1. Dy3GaO6 [Cmc2_1]: r²SCAN (remark: 4f levels left out) calculated Eg of the non-polar reference phase 2.37 eV